Crystal & Symmetry & Theory & BSE energy of the first d-d exciton [eV] \\
\hline
MgNiO2 & P4/mmm & the spin-polarised Bethe-Salpeter equation (on G0W0's levels from HSE06) & 1.17 \\